First-principles data

r²SCAN gives Ba8PdPt2In (space group P2/m) a barium 5p occupation number per atom of 6.0, an occupied Ba 5p band centre relative to EF of -14.37 eV, a palladium 4d occupation number per atom of 9.7, an occupied Pd 4d band centre relative to EF of -2.86 eV, a platinum 5d occupation number per atom of 9.6 and an occupied Pt 5d band centre relative to EF of -2.98 eV.